DFT results

crystal	symmetry	functional	result
tetragonal U2Ni2In intermetallic	P4/mbm, #127	DFT (r2SCAN)	total magnetic moment 0.00 μB per formula unit
orthorhombic Ca3Mn2N2F4	Pmmn, #59	DFT (r2SCAN)	total magnetic moment 0.00 μB per formula unit
monoclinic Sr8Cu4(AsO4)7(CO3)F	Pm, #6	r²SCAN+U	magnetic moment 0.00 μB per formula unit
tetragonal TiVMoMn intermetallic	P4mm, #99	DFT (r2SCAN)	net magnetic moment 0.00 μB per formula unit